Calculated properties

TiSnO3 (R3m) / MPB, on r²SCAN+rVV10 with the gap of HSE06 / minimum center-to-center spacing of two waveguides at a wavelength of 633 nm: 630 nm